DFT results

crystal; space group; theory; plasma frequency [eV]; RMS Fermi velocity [×10⁵ m/s]; product of resistivity and mean free path [×10⁻¹⁶ Ω m²]; smallest principal plasma frequency [eV]; maximum plasma frequency [eV]; product of bulk resistivity and mean free path (ρ0λ) along the optimal axis [×10⁻¹⁶ Ω m²]
trigonal Nb4V2Mo3; P-3m1; DFT-r2SCAN; 5.53; 4.59; 8.36; 5.23; 5.68; 7.94